Simulation summary

Calculations on Tl$_2$SiF$_6$ (Fm$\bar{3}$m) with PBE yield a unit cell volume (Z = 4) of 635.7 Å³. With r2SCAN+rVV10, we obtain for CaO$_4$ (P2/m) a cell volume (Z = 1) of 61.78 Å³ and a volume per atom of 12.36 Å³.